We ran r2SCAN meta-GGA on NaCl-type USb and found that its net spin moment is 1.5 Bohr magnetons per atom.

We ran r²SCAN+U ΔSCF, scaled to measurement on Gd3Al5O12 [Ia-3d] and found that its estimated lowest 4f→5d absorption energy of Ce³⁺ is 2.52 eV.

When K₄H₃F [No. 221] is calculated with r2SCAN meta-GGA, the Bader partial charge averaged over K sites is 0.80 e, the Bader partial charge averaged over H sites is -0.77 e and the Bader partial charge averaged over F sites is -0.89 e.

When ZrSn₂S₆ [No. 163] is calculated with EV93, the calculated E_g is 1.1 eV.

When a self-trapped hole (STH) in Ba₄Bi₂O [No. 107] is calculated with r²SCAN+rVV10 (remark: no self-trapped carrier was found), the trapping energy is 0.00 eV.

When TaCu₃Po₄ [No. 215] is calculated with HSE06 hybrid DFT, the calculated minimum direct band gap is 1.98 eV, the calculated band gap with SOC is 1.02 eV and the calculated minimum vertical band gap in the presence of SOC is 1.71 eV.

We ran r2SCAN meta-GGA on CaCrF₆ [No. 166] and found that its D_calc is 3.706 g/cc, its mean nearest-neighbour distance is 1.909 angstrom, its length of lattice vector a is 6.911 angstrom, its unit-cell parameter c is 6.696 angstrom and its Ca-site bond length averaged over the 12 nearest neighbours is 2.609 angstrom.

We ran r2SCAN meta-GGA on Rb₂NpSi₃O₉ [No. 176] and found that its formation energy relative to the convex hull is 0.0 meV per atom, its E_coh per atom is 6.06 eV atom⁻¹, its D_calc is 4.45 g/cc and its heat of formation with spin-orbit effects included is -3.027 eV atom⁻¹.

When Sr2Ca2Mn3FeO12 [Pm] is calculated with r²SCAN+U, the Bader partial charge averaged over Sr sites is 1.61 e, the Bader partial charge averaged over Ca sites is 1.62 e, the Bader partial charge averaged over Mn sites is 2.00 e, the Bader partial charge averaged over Fe sites is 1.97 e and the Bader partial charge averaged over O sites is -1.21 e.

When MgAg₄Al [No. 38] is calculated with r2SCAN meta-GGA, the bulk modulus B is 94 GPa.

We ran r2SCAN meta-GGA on Mg₄PdCu [No. 97] and found that its reflectance at 450 nm is 74 %, its reflectance at 550 nm is 82 %, its reflectance at 633 nm is 82 % and its reflectance at 650 nm is 82 %.

We ran r2SCAN meta-GGA on AgCu₄(AsO₄)₃ [No. 15] (evaluated at temperature T = 300 K) and found that its median phonon group velocity (heat-carrying modes, κ_max direction) is 1.9 km s⁻¹ and its median lifetime of the phonons responsible for heat conduction along the easiest heat-flow direction is 5.6 ps.

When LaRh₂Ge₂ [No. 129] is calculated with r2SCAN meta-GGA, the plasma frequency ω_p is 4.11 eV, the rms band velocity at the Fermi level is 4.57 ×10⁵ m/s, the ρ_0λ product is 14.0 ×10⁻¹⁶ Ω m², the minimum plasma frequency is 2.25 eV, the maximum plasma energy ħω_p is 4.77 eV and the ρ_0λ along the best axis is 10.4 ×10⁻¹⁶ Ω m².

We ran Stillinger-Weber (force field) on Cd₄ZnSe₂Te₃ [No. 160] and found that its lowest zone-center optical phonon frequency (negative if imaginary) is 33.61 cm-1.

When R-3m BaGeF6(11-20) on P63/mmc MoTe2(0001) is calculated with r²SCAN+rVV10 with HSE06 band edges, the hole barrier from BaGeF₆ into MoTe₂ is -5.43 eV and the electron barrier from MoTe₂ into BaGeF₆ is 1.92 eV.

When a Si-on-S antisite defect (SiS) in La₃AgSiS₇ [No. 173] (Wyckoff 6c, x = 0.09, y = 0.26, z = 0.52, in the chemical potential limit that most favors the defect) is calculated with r²SCAN with HSE06 band edges (remark: further charges may be stable), the E_form at the VBM (q = +4) is -0.26 eV, the E_form at the VBM (q = +3) is -0.40 eV, the E_form at the VBM (q = +2) is 0.19 eV, the E_form at the VBM (q = +1) is 1.79 eV, the E_form at the VBM (q = 0) is 3.27 eV and the E_form at the VBM (q = -1) is 5.27 eV.

When Ba₂SrInO [No. 123] is calculated with r²SCAN+rVV10, the partial DOS of Ba 5d states at E_F per eV and Ba atom is 0.33, the partial DOS of Sr 4d states at E_F per eV and Sr atom is 0.25, the partial DOS of In 5s states at E_F per eV and In atom is 0.010, the partial DOS of In 5p states at E_F per eV and In atom is 0.77 and the partial DOS of O 2p states at E_F per eV and O atom is 0.003.

We ran r²SCAN+rVV10 on CuC₆O₄N₈H₄ [No. 2] and found that its stiffness coefficient c11 is 46.4 GPa, its stiffness coefficient c12 is 15.9 GPa, its stiffness coefficient c13 is 18.1 GPa, its stiffness coefficient c22 is 93.2 GPa, its stiffness coefficient c23 is 8.6 GPa and its stiffness coefficient c33 is 36.8 GPa.

We ran r2SCAN meta-GGA on Li₇SrCo₁₀Al₁₂ [No. 38] and found that its average surface energy of the equilibrium crystal shape is 0.66 J/m^2, its Wulff area fraction of the main facet family is 69 %, its flatness of the minimum-surface-energy crystal shape is 4.41, its elongation of the Wulff shape is 1, its equilibrium morphology sphericity is 0.64 and its formation energy at a particle size of 5 nm is -0.239 eV atom⁻¹.

We ran HSE06 hybrid DFT on the (100) surface of SrMg2SnSi [I4mm] (6.9 Å film) and found that its D(E) averaged from about 0.2 eV below to about 0.2 eV above E_F is 0.410 states/eV per atom.

We ran r2SCAN meta-GGA on NaMoSbO5 [P21/c] and found that its 2p-projected electron count per O site in the occupied bands is 4.9 and its mean energy of the filled oxygen 2p states measured from the valence band edge is -2.56 eV.

When the junction between In₀.₀₆₂₅Al₀.₇₅Ga₀.₁₈₇₅N and gallium nitride grown on GaN(0001) is calculated with HSE06 + spin-orbit coupling (remark: this method failed a lab check: barrier for holes), the hole barrier from In₀.₀₆₂₅Al₀.₇₅Ga₀.₁₈₇₅N into GaN is -0.440 eV.

When the (100) surface of Ba3Bi2O6 [I4/mmm] (ending in Ba3Bi2O6 over Ba3Bi2O6, from the bulk band edges) is calculated with HSE06 hybrid DFT, the surface electron affinity χ is 1.1 eV.

When negative charge carriers (e⁻) in Cu₂MgSiTe₄ [No. 121] is calculated with r²SCAN + spin-orbit coupling (remark: The undoped crystal's own electrons and holes change the coefficient by 10 μV/K or more up to 10¹⁸ per cm³ at 900 K, and the second set's often at heavier doping and lower temperature too. Those values hang on the gap, and on giving electrons and holes the same relaxation time. r2SCAN usually makes a gap too narrow. HSE06 gives these bands a gap of 1.37 eV), the S at carrier concentration 1e+18 cm⁻³ and T = 900 K is -467 uV/K, the S at carrier concentration 1e+19 cm⁻³ and T = 900 K is -436 uV/K, the S at carrier concentration 1e+20 cm⁻³ and T = 900 K is -253 uV/K and the S at carrier concentration 1e+21 cm⁻³ and T = 900 K is -115 uV/K.